Computed values

- glassy B58C8N29H5 (at.%, ρ = 2.771 g/cm³): r²SCAN+rVV10 (remark: a learned potential made the glass) elastic modulus 415 GPa, average atomic coordination 4.12, mean bond length ⟨d⟩ 1.614 Å, E_form -0.390 eV atom⁻¹, hydrostatic pressure 6.9 GPa
- glassy Si59N41 (at.%, ρ = 2.867 g/cm³): r²SCAN+rVV10 (remark: a learned potential made the glass) elastic modulus 199.078 GPa, mean bond length ⟨d⟩ 1.943 Å, E_form -0.620 eV atom⁻¹, hydrostatic pressure 1.111 GPa